Computed values

| Compound | Symmetry | Functional | Spectral width of the indefinite-permittivity range [eV] | Interband ε_2 averaged over 800–2500 nm |
|---|---|---|---|---|
| Zr3RhN | Cmcm | r2SCAN | 0.00 | 37 |
| BaMg2Ir | Cmcm | r2SCAN | 0.00 | 24 |
| BaNiAl9 | P63/mmc | r2SCAN | 0.00 | 61 |
| YRhPt2Si2 | P-3m1 | r2SCAN | 0.12 | 20 |